Computed values

When NaOsCl$_6$ (P4$_2$/m) is calculated with r2SCAN+rVV10, the electron effective mass is 7.70 m_e. We ran r2SCAN+rVV10 on RbNaTl$_2$Cl$_4$ (P2/m) and found that its electron effective mass is 0.80 m_e. When BeCdZn$_2$S$_4$ (R3m) is calculated with DFT (PBEsol), the electron effective mass is 0.20 m_e. We ran r2SCAN+rVV10 on SnHPO4 (P21/c) and found that its electron effective mass is 0.78 m_e. When C14H12F12I2N2 (P-1) is calculated with r2SCAN+rVV10, the electron effective mass is 15.00 m_e. We ran r2SCAN meta-GGA on P3TeO9 (Cc) and found that its electron effective mass is 22.00 m_e. We ran r2SCAN+U on Ca$_3$Ti$_5$O$_{12}$ (C2/c) and found that its electron effective mass is 6.80 m_e. When MgCdHgTe$_3$ (P-4m2) is calculated with r2SCAN meta-GGA, the electron effective mass is 0.10 m_e. When moëloite (Pb$_6$Sb$_6$S$_{17}$) is calculated with r2SCAN meta-GGA, the electron effective mass is 0.49 m_e. We ran r2SCAN meta-GGA on Na$_4$HfO$_4$ (P-1) and found that its electron effective mass is 0.52 m_e. We ran r2SCAN+rVV10 on C$_{10}$H$_{12}$S$_4$ (P-1) and found that its electron effective mass is 2.20 m_e. When K2MnP2S7 (P-1) is calculated with r2SCAN+rVV10, the electron effective mass is 2.20 m_e. We ran r2SCAN+rVV10 on LiAl(NH$_2$)$_4$ (P2$_1$/c) and found that its electron effective mass is 0.50 m_e. We ran GLLB-SC on YTeF (P6$_3$mc) and found that its electron effective mass is 0.90 m_e. When Ca$_3$SeO$_6$ (R-3) is calculated with DFT (PBEsol), the electron effective mass is 0.68 m_e. When orthorhombic Bi$_4$Ti$_3$O$_{12}$ (Aea2) is calculated with r2SCAN meta-GGA, the electron effective mass is 1.70 m_e. We ran r2SCAN meta-GGA on Mg$_2$Pt$_3$O$_8$ (C2/m) and found that its electron effective mass is 1.30 m_e. We ran r2SCAN+rVV10 on C$_9$H$_{12}$BNO$_4$ (P2$_1$) and found that its electron effective mass is 4.50 m_e. When Ba2AlNbO6 (Fm-3m) is calculated with HSEsol (remark: doubtful), the electron effective mass is 0.91 m_e. We ran r2SCAN+rVV10 on Ag$_5$AsSe$_4$ (P1) and found that its electron effective mass is 0.43 m_e. We ran DFT (PBEsol) on Mg$_2$Zn$_2$SSe$_3$ (P-42$_1$m) ((2+2) SL) and found that its electron effective mass is 0.16 m_e. We ran r2SCAN+U on Cs$_2$U(PO$_4$)$_2$ (P-3m1) and found that its electron effective mass is 11.00 m_e. We ran r2SCAN meta-GGA on KBe2AlF8 (R-3m) and found that its electron effective mass is 0.65 m_e. When SbB$_2$O$_4$F (P3$_2$) is calculated with r2SCAN meta-GGA, the electron effective mass is 2.70 m_e. We ran r2SCAN meta-GGA on La$_3$CuTiS$_7$ (P6$_3$) (remark: doubtful) and found that its electron effective mass is 4.38 m_e. When monoclinic Li3Mg2US6 (C2/m) is calculated with r2SCAN meta-GGA, the electron effective mass is 6.10 m_e. We ran r2SCAN meta-GGA on Sr$_6$GaN$_5$ (P6$_3$/mcm) and found that its electron effective mass is 0.35 m_e. We ran r2SCAN+D3(BJ) on N (Cmcm) (at a pressure of 3 GPa) and found that its electron effective mass is 1.53 m_e. We ran r2SCAN+U on Mg$_2$CrF$_6$ (P4$_2$/mnm) and found that its electron effective mass is 5.30 m_e. We ran r2SCAN+rVV10 on Ba2Mg2Bi3 (C2/m) and found that its electron effective mass is 0.30 m_e. We ran TASK on SrMg$_2$PbTe$_4$ (P2/m) and found that its electron effective mass is 0.25 m_e. When Ba$_2$HfTe$_4$ (P2$_1$/m) is calculated with r2SCAN+rVV10, the electron effective mass is 0.79 m_e.